crystal & space group & case & method & result \\
\hline
Pt2Pd2SiGe & #129 & 2 + 2 superlattice & PET-OMat-S (machine-learned potential) & C44 20.76 GPa; Poisson's ratio (Hill) 0.399; longitudinal sound speed in the polycrystalline material 4.163 km s⁻¹; aggregate shear-wave velocity V_S 1.710 km s⁻¹; elastic Debye temperature θ_D 229.7 K \\
BeAl2Te4 & I-4 & - & PET-OMat-S (machine-learned potential) & C44 28.67 GPa; Poisson's ratio (Hill) 0.229; longitudinal sound speed in the polycrystalline material 3.719 km s⁻¹; aggregate shear-wave velocity V_S 2.206 km s⁻¹; elastic Debye temperature θ_D 235.3 K \\
CsRbCd2Sb2 & #99 & - & PET-MAD-S 1.6 (machine-learned potential) & C44 8.69 GPa; Poisson's ratio (Hill) 0.253; longitudinal sound speed in the polycrystalline material 2.539 km s⁻¹; aggregate shear-wave velocity V_S 1.460 km s⁻¹; elastic Debye temperature θ_D 146.6 K \\
SiP & #160 & - & DFT (LDA) & C44 16.24 GPa; Poisson's ratio (Hill) 0.208 \\
BaSrCu & #107 & - & PET-MAD-S 1.6 (machine-learned potential) & C44 7.71 GPa; Poisson's ratio (Hill) 0.244; longitudinal sound speed in the polycrystalline material 2.861 km s⁻¹; aggregate shear-wave velocity V_S 1.665 km s⁻¹; elastic Debye temperature θ_D 164.2 K \\
Ca5Au4Pb & #123 & - & SevenNet-0 (machine-learned potential) & C44 14.87 GPa; Poisson's ratio (Hill) 0.358; longitudinal sound speed in the polycrystalline material 2.755 km s⁻¹; aggregate shear-wave velocity V_S 1.296 km s⁻¹; elastic Debye temperature θ_D 147.3 K \\
BaPdP & #187 & - & PET-MAD-S 1.6 (machine-learned potential) & C44 30.17 GPa; Poisson's ratio (Hill) 0.313; longitudinal sound speed in the polycrystalline material 4.200 km s⁻¹; aggregate shear-wave velocity V_S 2.190 km s⁻¹; elastic Debye temperature θ_D 252.1 K \\
Mg2PAt & I-42d & - & PET-MAD-S 1.6+D3(BJ) (machine-learned potential) & C44 17.66 GPa; Poisson's ratio (Hill) 0.321; longitudinal sound speed in the polycrystalline material 3.469 km s⁻¹; aggregate shear-wave velocity V_S 1.780 km s⁻¹; elastic Debye temperature θ_D 189.1 K \\